Calculated properties

[r2SCAN] Al2GaTiSb4 (P-4m2, tetragonal) (remark: another spin order may be lower): total magnetic moment per formula unit = 1.00 μB
[PBE+U] Ba2BiCoO6 (I4/mmm): total magnetic moment per formula unit = 0.00 μB
[r2SCAN] ZnNi2CoGe (R3m, rhombohedral): total magnetic moment per formula unit = 1.89 μB
[r2SCAN+rVV10] Cu3ZrSe3 (P-1): total magnetic moment per formula unit = 0.00 μB
[r2SCAN] BeRh6As4 (P-6m2, hexagonal): total magnetic moment per formula unit = 0.00 μB
[r2SCAN] AcTe (Fm-3m): total magnetic moment per formula unit = 0.00 μB
[r2SCAN] Au3Mn (P63/mmc, hexagonal) (remark: not the ground state): total magnetic moment per formula unit = 4.52 μB
[r2SCAN] ScMg2Sr2LiN4 (P21/c, monoclinic): total magnetic moment per formula unit = 0.00 μB
[PBEsol] PtNi4 (C2/m) (remark: another spin order may be lower): total magnetic moment per formula unit = 2.88 μB
[r2SCAN] SrPbSiO6Se (Cm, monoclinic): total magnetic moment per formula unit = 0.00 μB
[r2SCAN] NiCoSi (F-43m, cubic) (remark: another spin order may be lower): total magnetic moment per formula unit = 2.05 μB
[r2SCAN] CuTa2Ti2Ge (F222, orthorhombic): total magnetic moment per formula unit = 0.00 μB
[r2SCAN] Fe8CrSc3 (R3m, rhombohedral): total magnetic moment per formula unit = 12.43 μB
[HSE06] NaZn2GaTe4 (I-42m): total magnetic moment per formula unit = 0.00 μB
[r2SCAN+rVV10] KGeAs (P63mc): total magnetic moment per formula unit = 0.00 μB
[r2SCAN] InPd14Ni (Amm2, orthorhombic): total magnetic moment per formula unit = 4.59 μB
[r2SCAN+rVV10] Bi3Fe (Pnma, orthorhombic): total magnetic moment per formula unit = 0.00 μB
[r2SCAN+rVV10] RbSbF6 (R-3, rhombohedral): total magnetic moment per formula unit = 0.00 μB
[vdW-DF-cx] Ca4CoCuAg2N2 (I4/mmm) (remark: another spin order may be lower): total magnetic moment per formula unit = 1.12 μB
[r2SCAN+rVV10] CuMoAsS (R3m, rhombohedral): total magnetic moment per formula unit = 0.00 μB
[r2SCAN+rVV10] Rb2Sn2O3 (R-3m): total magnetic moment per formula unit = 0.00 μB
[r2SCAN+rVV10] Mg9Zn2As4Te5 (I-4m2): total magnetic moment per formula unit = 0.00 μB
[r2SCAN+rVV10] W2Ti5O16 (C2/m, monoclinic): total magnetic moment per formula unit = 0.00 μB
[r2SCAN+rVV10] OsRb2CsBr8 (P-1, triclinic): total magnetic moment per formula unit = 0.00 μB